Compound, Symmetry, Theory, Result
AgF3, C2/c, r2SCAN, volume of the unit cell (Z = 4) 228.3 Å³; volume per atom 14.27 Å³
orthorhombic Be3(SO4)2Cl2, "Fdd2, orthorhombic", HSE06, cell volume V 1978 Å³; number of formula units Z 8
monoclinic Dy2Ge2O7, "P2_1/c, monoclinic", r2SCAN, cell volume V (Z = 4) 536.4 Å³
hexagonal TlCu3S2, "P6_3/mmc, hexagonal", HSE06, unit cell volume 316.2 Å³; number of formula units Z 2